r²SCAN with HSE06 band edges run on α-terbium(III) sulfide, Li at an interstitial site, in the growth that favours it most (remark: Its formation energy is below zero at every Fermi level, so either the crystal takes up this defect in bulk, or a competing phase that would limit it isn't listed) finished: formation energy E_f of the defect with charge +1 for a Fermi level at the top of the valence band = -1.44 eV, formation energy E_f of the defect with charge 0 for a Fermi level at the top of the valence band = -0.13 eV
r2SCAN run on lithium aluminum disulfide in Pna21 finished: computed smallest valence-to-conduction band separation at the same k-point = 4.88 eV
r²SCAN+rVV10 run on a-B:H (30 at.% H, 2.133 g/cc) (remark: a learned potential made the glass; the glass is under strong stress; the alloy has partly unmixed) finished: harmonic c_V at 100 K = 0.156 J/(g K), harmonic c_V at 150 K = 0.371 J/(g K), harmonic c_V at 200 K = 0.641 J/(g K), harmonic c_V at 250 K = 0.927 J/(g K), harmonic c_V at 300 K = 1.20 J/(g K), harmonic c_V at 400 K = 1.64 J/(g K)
r2SCAN run on pseudo-hollandite RbCr5Se8 finished: shear elastic modulus = 31.4 GPa, E = 78.3 GPa, Poisson's ratio ν = 0.25, density = 5.25 g/cm3, hydrostatic bulk modulus = 50.3 GPa, universal elastic anisotropy (A_U) = 0.41
r²SCAN+U run on InCrO4 in Cmmm finished: formation energy = -1.7 eV atom⁻¹
HSE06 run on CeY2PuO8 in Pmmm finished: computed energy band gap = 1.6 eV
PET-MAD-S 1.6 (machine-learned potential) run on LaCuSb in P-6m2, on the lattice of LaPtSb finished: lowest zone-center optical phonon frequency (negative if imaginary) = 56.69 cm⁻¹
r2SCAN run on Sr3TbRhO6 in R-3c, at 600 K finished: lattice contribution to the thermal conductivity = 2.7 W/(m·K), lattice thermal conductivity κ_pure of isotopically pure material = 2.7 W/(m·K), lattice contribution to the thermal conductivity with 100 nm grains = 2.3 W/(m·K), lattice component of thermal diffusivity = 1.0 mm²/s, C_V/V = 2.76 MJ/(m³ K), anharmonic phonon line width in % of frequency (heat-capacity-weighted average) = 4.0
HSE06 run on a-AlNO (atomic ratio Al:N:O = 42.9:14.3:42.9), O vacancy, mean over sites (remark: this method failed its lab check in oxides; a learned potential made the glass; often metastable) finished: (1-/0) CTL above the VBM = 4.72 eV, (1-/0) CTL below the CBM = -0.15 eV, (2-/1-) CTL above the VBM = 4.60 eV, (2-/1-) CTL below the CBM = -0.03 eV, (2-/0) CTL above the VBM = 4.66 eV, (2-/0) CTL below the CBM = -0.09 eV
HSE06 run on Y2FeZnC in P4/mmm, +3.6% uniaxial strain along [110] finished: DOS near E_F (about ±0.2 eV) = 0.338 states/eV per atom, strain energy E_s = 8.265 meV atom⁻¹, uniaxial stress (+ tensile, − compressive) = 4.190 GPa
r2SCAN run on SrLa5F17 in P1 finished: distance to the convex hull = 28 meV atom⁻¹, crystal binding energy relative to isolated atoms = 6.03 eV atom⁻¹, density = 5.59 g/cm3
r²SCAN + spin-orbit coupling run on V2Rh3Pt3 in Pm finished: MCA constant = 0.49 MJ/m³, magneto-crystalline anisotropy energy E_MCA = 0.086 meV per magnetic atom
r²SCAN+U shifted to the HSE06 gap run on SrFeTeO6 in C2 finished: computed optical absorption onset relative to E_g = 0.10 eV, direct absorption edge (α = 10 μm⁻¹) = 1.90 eV, theoretical maximum power conversion efficiency of a 0.5 μm thick solar cell from direct absorption = 20.7 %
r²SCAN+rVV10 with HSE06 band edges run on Ba3P2Se8 in P21/c, K incorporated on the Ba sublattice, site 4e at 0.42 0.52 0.33, in the growth that favours it most (remark: further charges may be stable) finished: formation energy E_f of the defect with charge 0 for a Fermi level at the top of the valence band = 0.75 eV, formation energy E_f of the defect with charge -1 for a Fermi level at the top of the valence band = 1.03 eV
r²SCAN+rVV10 run on Ge2Se3 in R-3m finished: ⟨V_Bader⟩(Ge) = 15.1 Å^3, ⟨V_Bader⟩(Se) = 26.8 Å^3
r²SCAN+rVV10 run on P4/nmm SrHCl(001) on C2/c V2Se9(110) finished: interfacial work of separation = 0.21 J/m^2, shortest distance across the interface = 3.18 Å, interface dipole (ID) = 0.22 eV